DFT results

* Fr₂Ni₃S₄ [Fmmm, no. 69], (110) surface, 5.1 Å thin film: HISS surface ionization energy 3.64 eV
* Ba₃PdAs₂ [R3̄m, no. 166], (011̄2) surface: r2SCAN surface ionization energy 2.28 eV
* K3Na(SO4)2 [P-3m1], (0001) surface, ending in half a plane of Na over K, from the bulk band edges: HSE06 surface ionization energy 5.60 eV
* AlZrSbO₆ [P4₂nm, no. 102], (110) surface, terminated by 2 O over O, from the bulk band edges: r2SCAN surface ionization energy 7.94 eV